With BEEF-vdW, on RPBE's structures, we obtain for a (10$\bar{1}$2)-oriented C14 MgIr$_2$ surface an adsorption energy of O by BEEF-vdW of -0.43 eV, an adsorption energy of CO by BEEF-vdW of -2.17 eV and an adsorption energy of O less that of CO by BEEF-vdW of 1.75 eV. With HSE06+SOC, we obtain for conduction-band electrons in tetragonal Ag$_2$ZnSiTe$_4$ (I$\bar{4}$2m, no. 121) a highest power factor over relaxation time (300 K) of 4.6 ×10¹⁰ W/(m K² s), a highest power factor over relaxation time (600 K) of 15 ×10¹⁰ W/(m K² s) and a highest power factor over relaxation time (900 K) of 30 ×10¹⁰ W/(m K² s). With G0W0 from r2SCAN, we obtain for orthorhombic strontium trisulfide (Aea2, no. 41) a least direct gap by G0W0 from r2SCAN of 2.84 eV and an excess of the least direct gap over the band gap by G0W0 from r2SCAN of 0.00 eV. Calculations on Th4CoPd14In (C2/m) (double counting: fixed, bands: pbesol, kelvin: 600) with PBEsol+DMFT at 600 K with a fixed double counting, paramagnetic yield a paramagnet's gap by DMFT of 0.0 eV, a mass enhancement by DMFT of 2.77, an electronic heat capacity coefficient γ by DMFT, per formula unit of 48.8 mJ/(mol K²), a paramagnet's largest lasting local moment along one axis by DMFT of 1.17 μB and a largest instantaneous local moment along one axis by DMFT of 1.65 μB. Calculations on Pnma TiSi(210) covered by Fddd TiGe$_2$(111) with r2SCAN+rVV10 yield a work of separation of 2.43 J/m², a shortest distance across of 2.47 Å and a contact potential of -0.0293 eV. Calculations on Ta5Si3B (P63/mcm) with DFT-r2SCAN yield a states at Fermi level with spin-orbit coupling of 0.40 per eV per atom and a cohesive energy with spin-orbit coupling of 7.09 eV/atom. With DFT-r2SCAN, we obtain for ReIr5 (Cmmm) a lattice constant a of 3.849 Å, a lattice constant b of 11.52 Å, a lattice constant c of 3.859 Å, a density of 22.27 g/cm³, a mean distance to the nearest neighbour of 2.681 Å and a shortest distance from Ir to its first shell of neighbours of 2.666 Å. Calculations on the (110) surface of Ca6MoO8 (I4/mmm) (ending in Ca2MoO4 over O, from the bulk band edges) with DFT-HSE06 yield a surface electron affinity of 1.4 eV.